Q: What does hybrid DFT (HSE06) give for the (010) YWN3 surface (space group Ama2) (N termination above W, from the bulk band edges)?
A: The valence band maximum below the vacuum level is 6.24 eV.

Task: estimate the HSE06 fit to orders result for t-lithium iron(III) oxide (space group Pna2_1) (transition: Néel).
Answer: Néel temperature in the mean-field approximation from a fit to HSE06 energies of magnetic configurations 981 K, HSE06 Weiss constant from a fit to ordered spin states -1002 K, magnon band width W_mag (HSE06 fit to spin configurations) 102 meV and spin-wave velocity vsw from exchange constants fitted to magnetic orders in HSE06 31.3 km s⁻¹

Q: What does r2SCAN+rVV10 give for glassy SiAsSbSe (atomic ratio Si:As:Sb:Se = 9:44:17:30) (remark: a learned potential made the glass)?
A: The ⟨Z*⟩ of As is -0.01 e, the ⟨Z*⟩ of Sb is 1.91 e, the ⟨Z*⟩ of Se is -1.72 e and the ⟨Z*⟩ of Si is 2.27 e.

Q: What does r2SCAN+rVV10 give for YGeTe4 (space group Cmc2_1)?
A: The nearest-neighbour bond length d(Ge–Te) is 2.67 Å, the shortest Te–Te distance is 2.73 Å and the nearest-neighbour bond length d(Y–Te) is 3.07 Å.

Q: What does r2SCAN with HSE06 band edges give for La on Y's site in La3YO6 (space group Ia-3) (in the growth that favours it most) (remark: Its formation energy is below zero at every Fermi level, so either the crystal takes up this defect in bulk, or a competing phase that would limit it isn't listed)?
A: The formation energy at the VBM for charge state 0 is -0.21 eV.

Task: estimate the DFT (PBEsol) result for HfRuRhGa (space group F-43m) (+4.5% biaxial strain in the (001) plane, other dimensions held).
Answer: near-Fermi-level density of states (DOS, window half-width ≈ 0.2 eV) 0.151 states/eV per atom, ⟨vF⟩ 3.974 10⁵ m/s, energy relative to the unstrained structure 84.05 meV per atom and average in-plane normal stress (+ tensile, − compressive) 18.04 GPa

Task: estimate the DFT (r2SCAN) result for Sc2Ni2BiSb (space group Pm).
Answer: average net Bader charge per Sc atom 1.53 e, average net Bader charge per Ni atom -0.85 e, average net Bader charge per Bi atom -0.68 e and average net Bader charge per Sb atom -0.69 e

Task: estimate the DFT (r2SCAN) result for the (10-10) IrCo4Pt surface (space group P-3m1) (6.8 Å thick film).
Answer: workfunction 4.86 eV